Computed values

formula  symmetry  theory  remark  result
SrAlSiN₃  Cc, #9  r2SCAN+rVV10  -  cell volume V (24 atoms) 291.6 Å³
Mo3N  R-3c  HISS  -  cell volume V (hexagonal axes) 306.3 Å³; number of formula units Z 6; volume per atom 12.76 Å³
InH₂F  P4/mmm, #123  SevenNet-0 (machine-learned potential)  -  unit cell volume (Z = 1) 61.85 Å³
Ni₂AgTe₄  Fd3̄m, #227  PET-OMat-S (machine-learned potential)  -  cell volume V 1379 Å³; number of atoms in the cell 56
MgAl2  Fmmm  PET-OMat-S (machine-learned potential)  -  unit cell volume (12 atoms) 218.2 Å³; volume per atom 18.18 Å³
LiAgB₂S₄  I4̄, #82  r2SCAN meta-GGA  -  volume of the unit cell 247.7 Å³; number of formula units Z 2
In7P2AsSb4  R3m  r2SCAN meta-GGA  -  volume of the conventional unit cell (hexagonal axes) 1321 Å³; number of atoms in the cell 42
GaO  Pbca, #61  r2SCAN meta-GGA  -  unit cell volume 229.1 Å³; number of formula units Z 8; volume per atom 14.32 Å³
Ge₅P₁₂Te₅  Pm, #6  r2SCAN+rVV10  -  unit cell volume (44 atoms) 1046 Å³
KInIBr2  P1  HISS+SOC  -  cell volume V (Z = 2) 394.4 Å³
Mg₃Hf₂TiPd₆  Cmmm, #65  r2SCAN meta-GGA  -  cell volume 406.7 Å³; number of formula units Z 2
MgY₅Sc₄  P4/mmm, #123  MACE-MPA-0 (machine-learned potential)  -  cell volume 284.7 Å³; number of formula units Z 1; volume per atom 28.47 Å³
Ta₃TiRh₂  P4mm, #99  MS-B86bl  -  unit-cell volume (Z = 1) 97.59 Å³; volume per atom 16.27 Å³
Pd₄SnSi  Pnma, #62  r2SCAN meta-GGA  -  conventional cell volume 376.1 Å³; number of formula units Z 4; volume per atom 15.67 Å³
UCo₂In  Fm3̄m, #225  DFT (PBEsol)  -  unit cell volume 253.8 Å³; number of formula units Z 4
Ta3Nb5N8  P3m1  r2SCAN meta-GGA  -  unit-cell volume 173.5 Å³; number of atoms in the cell 16
Ga3P2As  C222  GFN1-xTB (tight binding)  -  volume of the conventional unit cell (Z = 4) 550.4 Å³
Co₂Ag₂CuIr  C2/m, #12  DFT (PBEsol)  -  volume of the unit cell 324.9 Å³; number of atoms in the cell 24; volume per atom 13.54 Å³
Mn₃WO₈  P2, #3  r2SCAN meta-GGA  not the ground state  volume of the unit cell 121.9 Å³; number of formula units Z 1
SrPdIn₂  Cmcm, #63  r2SCAN meta-GGA  -  unit cell volume 395.5 Å³; number of formula units Z 4
Li4Ra3P4  Immm  r2SCAN meta-GGA  -  cell volume (Z = 2) 537.2 Å³
V₃Ga₃Al₂  Pmmm, #47  mBEEF  -  unit cell volume 112.0 Å³; number of atoms in the cell 8
TcRu₂RhB₄  P6̄m2, #187  DFT (PBEsol)  -  volume of the conventional unit cell 80.40 Å³; number of atoms in the cell 8; volume per atom 10.05 Å³
TaRuRhCu  F4̄3m, #216  r2SCAN meta-GGA  -  cell volume V (Z = 4) 227.0 Å³